We ran a model fitted to full electron-phonon transport (PBEsol, on bands fitted to HSE06's) on brizziite (sodium antimonate) and found that its best power factor with holes, as a mean over directions, by a model fitted to full matrix elements is 3.9 μW/(cm K²).
We ran a model fitted to full electron-phonon transport (PBEsol, on bands fitted to HSE06's) on Al2CS [P-3m1] (carriers: holes) and found that its best power factor with holes, as a mean over directions, by a model fitted to full matrix elements is 9.7 μW/(cm K²).
We ran a model fitted to full electron-phonon transport (PBEsol, on bands fitted to HSE06's, with spin-orbit coupling) on ZrBaN2 [P4/nmm] (remark: not converged) and found that its best power factor with holes, as a mean over directions, by a model fitted to full matrix elements is 4.5 μW/(cm K²).